Simulation summary

| compound | symmetry | functional | result |
|---|---|---|---|
| A15 niobium-germanium | - | HSE06+D3 | unit-cell volume 128.6 Å³; number of formula units Z 2 |
| ZnCdTe2 | P-4m2 | revTPSS | volume of the unit cell 125.6 Å³; number of atoms in the cell 4 |
| CaMnAsBi | I4/mmm | PBE | volume of the unit cell (16 atoms) 392.0 Å³ |
| CsLu7Se11 | Cmce | PBEsol | volume of the conventional unit cell 4182 Å³; number of atoms in the cell 152 |
| Pb2MgS2Se | P3m1 | SevenNet-l3i5 (machine-learned potential) | volume of the unit cell (6 atoms) 194.3 Å³ |
| AuPtTe4 | P2/m | r2SCAN+rVV10 | unit-cell volume 154.6 Å³; number of formula units Z 1 |
| RuAlCl7 | P-1 | r2SCAN+rVV10 | unit-cell volume 430.6 Å³; number of formula units Z 2 |
| Ta3V2Ni | Cmmm | PBEsol | unit-cell volume (Z = 2) 178.2 Å³ |
| Pd3NiSi8 | Pm-3m | MS0 | unit cell volume 182.1 Å³; number of atoms in the cell 12 |
| Mg3Cd4S6Se | R3m | HSE06 | conventional cell volume (hexagonal axes) 1040 Å³; number of formula units Z 3; volume per atom 24.75 Å³ |
| Al3Pt2Sm | P6/mmm | PBE | volume of the conventional unit cell (6 atoms) 108.7 Å³ |
| Ba2NiZn | R3m | PBEsol | conventional cell volume (hexagonal axes, Z = 3) 400.7 Å³ |
| Al2CrNb3C2 | P3m1 | SevenNet-0 (machine-learned potential) | volume of the unit cell 111.3 Å³; number of formula units Z 1 |
| FePtSi | P63/mmc | r2SCAN | unit cell volume 80.28 Å³; number of atoms in the cell 6 |
| InBa2SbSe5 | Cmc21 | B3LYP | volume of the conventional unit cell 1168 Å³; number of atoms in the cell 36; volume per atom 32.44 Å³ |
| CoRh | R-3m | PBE | volume of the unit cell (hexagonal axes, 6 atoms) 76.46 Å³ |
| ScAu5 | Cmmm | r2SCAN | unit-cell volume 214.6 Å³; number of atoms in the cell 12; volume per atom 17.88 Å³ |
| Fe2NiSi2O8 | P21/c | r2SCAN+U | volume of the conventional unit cell (Z = 2) 279.8 Å³; volume per atom 10.76 Å³ |
| BeCl2 | P42/nmc | r2SCAN+rVV10 | unit cell volume 480.2 Å³; number of atoms in the cell 24 |
| Rh2Zr3Y2 | C2/m | r2SCAN | cell volume V 320.0 Å³; number of atoms in the cell 14 |
| Ni3IrZn | P21/c | r2SCAN | volume of the conventional unit cell (20 atoms) 236.4 Å³ |
| C13H8ClF2NO | P-1 | r2SCAN+rVV10 | volume of the unit cell (Z = 2) 527.8 Å³; volume per atom 10.15 Å³ |
| boron thiophosphate (BPS4) | I-4 | PBEsol | cell volume (Z = 2) 222.5 Å³ |
| Zn2IrMgBa | P4/mmm | r2SCAN | conventional cell volume 120.6 Å³; number of formula units Z 1 |
| Bi2Sr5O2 | P4/mmm | r2SCAN+rVV10 | unit cell volume 256.7 Å³; number of atoms in the cell 9 |
| Zn2STe | R3m | Stillinger-Weber (force field) | volume of the conventional unit cell (hexagonal axes) 291.4 Å³; number of formula units Z 3 |
| NbTi3N4 | P4/mmm | r2SCAN | conventional cell volume (8 atoms) 78.66 Å³ |
| AgCaF4 | I4/mcm | r2SCAN | cell volume V (Z = 4) 328.1 Å³ |
| Zn4S3Se | P3m1 | revPBE+D3 | cell volume V 160.0 Å³; number of atoms in the cell 8; volume per atom 20.00 Å³ |
| Re3W2S6Se4 | Cm | r2SCAN+D3(BJ) | cell volume (Z = 2) 566.0 Å³ |
| CdZn4SeTe4 | P4mm | PBE | volume of the unit cell 313.2 Å³; number of formula units Z 1 |
| SrZrO3 | C2/c | r2SCAN | volume of the unit cell 700.8 Å³; number of formula units Z 8; volume per atom 17.52 Å³ |